## Cs3Sc2Te4 [P-3m1]
r2SCAN+rVV10 results
net magnetization: 0.00 μ_B/atom